First-principles data

According to PBEsol, CaCu₂O₄ (space group I4₁/a, #88) has a unit-cell volume (28 atoms) of 303.2 Å³.
At the r²SCAN level, ZnPd3O6 (space group Cmmm) shows a unit-cell volume (Z = 2) of 219.4 Å³ and a volume per atom of 10.97 Å³.
At the SevenNet-0 (machine-learned potential) level, Pd₆Si₂Ge (space group P6̄2c, #190) shows a unit-cell volume (18 atoms) of 268.7 Å³.
At the PBEsol+D3(BJ) level, ordered Al₀.₅Ga₁.₅Se₃ (space group P1, #1) shows a unit-cell volume (10 atoms) of 233.7 Å³ and a volume per atom of 23.37 Å³.